Calculated properties

Calculations on In2AlPSb2 (I-4m2) with DFT-HSE06 yield a conventional cell volume (Z = 2) of 357.8 Å³ and a volume per atom of 29.82 Å³.

Calculations on zirconium silicon sulfide (P4/nmm) with LAK yield a cell volume of 105.5 Å³ and a number of formula units Z of 2.

With DFT-r2SCAN, we obtain for LuFe4Si2 (Pnnm) a unit cell volume of 191.9 Å³, a number of atoms in the cell of 14 and a volume per atom of 13.71 Å³.

Calculations on Na2HfSO6 (R-3) with DFT-PBEsol yield a cell volume (hexagonal axes, 30 atoms) of 301.5 Å³.